Simulation summary

- InGa3N3Sb (space group P3m1): PET-OMAD-S (machine-learned potential) cell volume 127.8 Å³, number of formula units Z 1, volume per atom 15.98 Å³
- Zn2Sn2As3N (space group C2): r2SCAN volume of the conventional unit cell (Z = 2) 347.0 Å³
- AgCl9 (space group P1): PBE cell volume V 336.5 Å³, number of atoms in the cell 10
- aluminum lithium silver oxide (Al2LiAgO4) (space group P-6m2): PBEsol cell volume V (Z = 1) 82.95 Å³
- Pb2AlAsO6 (space group R3): r²SCAN+rVV10 cell volume V (hexagonal axes) 443.4 Å³, number of atoms in the cell 30
- intermetallic Pd2AuSn2 (space group P3m1): r2SCAN cell volume V 97.55 Å³, number of atoms in the cell 5
- molybdenum tantalum niobium carbide (MoTa3Nb2C3) (space group P3m1): r2SCAN unit cell volume 123.2 Å³, number of atoms in the cell 9
- lithium hafnium tungsten oxide (Li2HfWO6) (space group R-3): HSE06 unit cell volume (hexagonal axes, 30 atoms) 321.5 Å³
- tantalum tungsten molybdenum sulfide (TaWMo2S8) (space group P-6m2): GFN1-xTB (tight binding) unit cell volume 208.1 Å³, number of formula units Z 1
- Al2B4As3Sb3 (space group P3m1): PBEsol unit cell volume 224.9 Å³, number of formula units Z 1, volume per atom 18.74 Å³
- V3P2S (space group P6_3/mmc): r2SCAN conventional cell volume 170.3 Å³, number of formula units Z 2, volume per atom 14.19 Å³
- Eu3Sn2Se2Te3 (space group C2/m): MACE-MPA-0 (machine-learned potential) cell volume 644.2 Å³, number of formula units Z 2, volume per atom 32.21 Å³
- CoAsO4 (space group C2/m): MACE-MPA-0+D3(BJ) (machine-learned potential) unit cell volume (12 atoms) 128.6 Å³
- chalcopyrite AgGaS2 (space group I-42d): vdW-DF-C09 cell volume V (Z = 4) 344.8 Å³
- La2NbRh4As3 (space group P-4m2): r2SCAN unit cell volume (Z = 1) 187.9 Å³, volume per atom 18.79 Å³
- potassium molybdenum oxide (K3Mo4O12) (space group C2/m): r²SCAN+U unit cell volume (76 atoms) 1374 Å³
- intermetallic Pt2CuAl3 (space group P4/mmm): SevenNet-l3i5 (machine-learned potential) cell volume 85.72 Å³, number of formula units Z 1, volume per atom 14.29 Å³
- intermetallic YHf2Ir2 (space group I4/mmm): r2SCAN unit cell volume (10 atoms) 216.5 Å³
- Sn2Sb4Te2Se3 (space group R-3m): PBE unit-cell volume (hexagonal axes, 33 atoms) 1006 Å³
- Si3Ge2C3 (space group Fmm2): WC volume of the conventional unit cell 423.4 Å³, number of formula units Z 4, volume per atom 13.23 Å³
- Zn6S5Se (space group P3m1): Stillinger-Weber (force field) cell volume V 243.9 Å³, number of atoms in the cell 12
- thallium chromium tin selenide (TlCrSn2Se6) (space group Cmcm): r²SCAN+rVV10 unit cell volume (Z = 4) 1156 Å³
- L12 AuCu3 (space group Pm-3m): revPBE cell volume (4 atoms) 55.70 Å³
- ScGa2AlO6 (space group P-6m2): r²SCAN+rVV10 conventional cell volume 104.8 Å³, number of formula units Z 1, volume per atom 10.48 Å³
- intermetallic CsLi2AcBi2 (space group P-3m1): r²SCAN+rVV10 unit cell volume 209.2 Å³, number of atoms in the cell 6
- TiGe2TaO6 (space group Fm-3m): PET-OMAD-S (machine-learned potential) cell volume V (Z = 4) 478.4 Å³
- colquiriite-type LiCaCoF6: r2SCAN unit cell volume (18 atoms) 210.4 Å³, volume per atom 11.69 Å³
- nickel copper oxide (Ni3CuO) (space group Pm-3m): r2SCAN conventional cell volume 52.50 Å³, number of atoms in the cell 5
- La4Sc (space group I4/mmm): r2SCAN volume of the unit cell (Z = 2) 344.0 Å³
- strontium silver telluride (SrAg2Te2) (space group C2/c): PET-OMAD-S (machine-learned potential) unit cell volume (Z = 4) 600.6 Å³
- 1T-zirconium disulphide (space group P-3m1): MS2 unit cell volume 72.87 Å³, number of formula units Z 1
- intermetallic V3Al (space group P4/mmm): r2SCAN unit cell volume (Z = 1) 54.99 Å³